r2SCAN predicts that Zn3BeS4 (space group R3m) (temperature: 600, carriers: electrons, doping: 19) has an AMSET peak σS² along the most favourable axis divided by σS² along the least favourable axis at equal n-type doping and 600 K of 1.1, a peak n-type ZT at 600 K with an assumed lattice thermal conductivity of 0.32, an electron deformation potential of 6.8 eV and an electronic relative permittivity εel provided to AMSET of 5.3.